First-principles data

| compound | space group | case | functional | result |
|---|---|---|---|---|
| Y3AuS6 | P-1 | at 300 K | r2SCAN | third-order anharmonic force in classically sampled thermal configurations as a percent of the harmonic force 18; four-phonon scattering as a percentage of all scattering of heat-carrying phonons 6; percentage contribution of tunneling to thermal conductivity 4 |
| orthorhombic InHg₅Ca₂ | Amm2 | - | r²SCAN+rVV10 | G 11 GPa; Young modulus 30 GPa |
| β-silicon nitride | - | pair made of an oxygen substitutional on nitrogen and a carbon substitutional on nitrogen (O_N–C_N) | r2SCAN | charge-state transition level (2+/+) referenced to the VBM -0.18 eV; charge-state transition level (+/0) referenced to the VBM 0.68 eV |
| monoclinic iron disilicide | C2/m | - | r2SCAN | electric field gradient V_zz at Fe -6.68 ×10²¹ V/m²; electric field gradient asymmetry η at the iron nucleus 0.65 |